Computed values

With hybrid DFT (HSE06), we obtain for LaNa2S3ScSe in Pm, No. 6 (+2% biaxial strain in the (010) plane, other dimensions held) a calculated band gap of 2.90 eV.